{"compound": "CsRb3Lu4Hf4O16", "space_group": "C2/m", "method": "r²SCAN", "unit cell volume (56 atoms) [Å³]": 1044, "volume per atom [Å³]": 18.65}
{"compound": "Sn3GeTe4", "space_group": "Pm-3m", "method": "r²SCAN+rVV10", "unit cell volume [Å³]": 243.0, "number of atoms in the cell": 8}
{"compound": "WVN", "space_group": "R3m", "method": "PBEsol", "unit cell volume (hexagonal axes) [Å³]": 99.90, "number of atoms in the cell": 9}
{"compound": "RuNiSi2", "space_group": "P4mm", "method": "r²SCAN", "unit cell volume (4 atoms) [Å³]": 48.91}
{"compound": "Mn4AsCl5", "space_group": "P-1", "method": "r²SCAN+U+rVV10", "unit cell volume [Å³]": 466.8, "number of formula units Z": 2, "volume per atom [Å³]": 23.34}
{"compound": "LaY2O4", "space_group": "Cmcm", "method": "HSE06", "unit cell volume (28 atoms) [Å³]": 411.2}
{"compound": "Cs2GeCl5I", "space_group": "I4mm", "method": "PBEsol+D3", "unit cell volume (Z = 2) [Å³]": 562.1, "volume per atom [Å³]": 31.23}
{"compound": "cubic CsSnBr3", "space_group": "Pm-3m", "method": "PBE", "unit cell volume [Å³]": 203.5, "number of atoms in the cell": 5, "volume per atom [Å³]": 40.70}